Simulation summary

K2AgSnCl8 [P-1] | r2SCAN+rVV10 shifted to the HSE06 gap | calculated excess of the optical onset over the energy gap 0.05 eV | E_onset (direct absorption, α = 10/μm) 1.69 eV | direct optical absorption coefficient α at λ = 589 nm 2.1 per μm | ideal solar cell efficiency for a 0.5 μm thick absorber with direct absorption only 21.6 %